With r2SCAN, we obtain for Sc5HfIn2 in Pbam a hafnium electric field gradient (Vzz) of -10.3 ×10²¹ V/m², an asymmetry parameter η of the Hf EFG tensor of 0.30, a size of the Hf NMR quadrupolar coupling CQ of 842 MHz, a highest nuclear quadrupole resonance frequency of hafnium of 179 MHz, an indium electric field gradient (Vzz) of 0.34 ×10²¹ V/m² and an asymmetry parameter η of the In EFG tensor of 0.03.